compound, symmetry, functional, result
C1 I4 Pb4, I4/mmm, DFT (LDA), cell volume V (Z = 2) 536.6 Å³; volume per atom 29.81 Å³
As1 Mn1 Na1 O4, Pnma, r2SCAN+U, cell volume V (28 atoms) 357.6 Å³